Calculated properties

Calculations on BaYCuTe3 (Cmcm, no. 63) with a calculation of effective masses (r2SCAN on HSE06's structure, without spin-orbit coupling) yield a hole mass in the lightest direction of 0.32 mₑ, a hole mass in the heaviest direction of 0.95 mₑ, a density-of-states mass of the holes of 0.60 mₑ, a least vertical distance from the holes' band to the next, near its edge of 0.05 eV and a holes' least distance to the next band, among the states near their edge of 0.00 eV.